When Mn2O3 (bixbyite, Ia-3) is measured, the formation enthalpy is -1.988 eV/atom (298 K). Calculations on Mn2O3 (space group R-3) with r²SCAN+U+rVV10 yield an energy of formation of -1.99 eV per atom.
With r²SCAN+rVV10, we obtain for cesium sodium vanadium chloride (Cs2NaVCl6) (space group Fm-3m) a density of 3.41 g/cm³, an energy above competing phases of -18 meV/atom and a cohesive energy of 3.68 eV/atom.
With rev-vdW-DF2, we obtain for Ti3Sn4Ge2F24 (space group C2) an energy of formation of -2.86 eV per atom.
With PBEsol with the coupling to phonons, we obtain for HfRuSb (space group F-43m) a Sommerfeld coefficient γ of 12.64 mJ/(mol K²).
With DFT (PBE), we obtain for europium magnesium nitride (EuMg2N2) (space group P-3m1) a largest atomic moment of 6.63 μB, a magnetisation of 1.16 T, a size of the spin polarisation at Fermi level of 100 % and a lead of parallel spins over the best other order of 2 meV per magnetic atom.
Calculations on ZnGeF6 (space group R-3) with r2SCAN meta-GGA yield a density of 4.44 g/cm³, an energy above competing phases of -102 meV/atom and a cohesive energy of 3.98 eV/atom.
With derived from diffusion Monte Carlo on cohesion (with LDA's fixed nodes, against r²SCAN+rVV10), we obtain for Ba2SbI (space group Fm-3m) a lowering of the cohesive energy by diffusion Monte Carlo of 0.21 eV per atom.
With DFT (PBEsol), we obtain for 3R-calcium disilicide (space group R-3m) (+2.4% uniaxial strain along [1-100], other dimensions held) an electron-phonon coupling constant λ of 0.166 and an electrons' mean free path at 300 K of 13.64 nm.
With TASK, we obtain for titanium nickel silicide (TiNiSi) (space group F-43m) (-1.2% uniaxial strain along [001]) a calculated band gap of 0.95 eV.
Calculations on B2NP (space group P3m1) with GW (G0W0 from PBE) yield a calculated smallest direct gap of 1.835 eV.
Calculations on Li2HCl (space group P4/mmm) with PET-OMAD-S (machine-learned potential) yield a volume of 13.5 Å³ per atom.
With r²SCAN+rVV10, we obtain for a two-dimensional crystal of 3R graphite (carbon) (4 layers) a cleavage energy of 0.44 J/m².